{"formula": "Cu4BaO4", "sg": "P4/nbm, #125", "xc": "r²SCAN", "formation energy per atom [eV/atom]": -1.11}